DFT results

amorphous indium tungsten oxide (In0.93W0.07O1.605) by r2SCAN+rVV10 (remark: a learned potential made the glass) => mass density 6.983 g/cm³, modulus of elasticity in tension 105.795 GPa, avg. CN of cations 5.651, average distance between bonded atoms 2.142 angstrom, E_form -1.837 eV/atom
YAgAl2 (space group R-3m) by DFT (r2SCAN) => ρ 5.34 g/cm³, E_compound − E_competing phases 18 meV atom⁻¹, atomisation energy per atom 4.00 eV/atom, N(EF) 0.51 per eV per atom
Zr3C2Sb (space group P6_3/mmc) by DFT (r2SCAN) => ρ 7.11 g/cm³, E_compound − E_competing phases -13 meV atom⁻¹, atomisation energy per atom 6.76 eV/atom, N(EF) 0.36 per eV per atom
amorphous In0.58Sn0.26W0.16Ox by r2SCAN+rVV10 (remark: a learned potential made the glass) => mass density 6.822 g/cm³, modulus of elasticity in tension 97.9 GPa, avg. CN of cations 5.69, average distance between bonded atoms 2.092 angstrom, E_form -1.87 eV/atom
GeSb4Te4 (space group P-3m1) by r2SCAN+rVV10 => ρ 6.40 g/cm³, E_compound − E_competing phases 23 meV atom⁻¹, atomisation energy per atom 2.88 eV/atom, N(EF) 0.03 per eV per atom; vs experiment: GeSb4Te4 (trigonal): density 6.507 g/cm³ (calculated from X-ray cell)
Ca2TiWO6 (space group P2_1/c) by r2SCAN+U => ρ 5.83 g/cm³, E_compound − E_competing phases 51 meV atom⁻¹
Al3AsP2 (space group Cc) by DFT (PBEsol) => ρ 2.838 g/cm³, mean nearest-neighbour (NN) spacing 2.382 angstrom, a-axis lattice constant 6.783 angstrom, lattice constant b 11.75 angstrom, unit cell dimension c 6.782 angstrom, angle between the a and c axes of the conventional cell 109.4 °
Nb2B2C (space group R-3m) by DFT (r2SCAN) => ρ 7.27 g/cm³, E_compound − E_competing phases 23 meV atom⁻¹, atomisation energy per atom 7.28 eV/atom, N(EF) 0.41 per eV per atom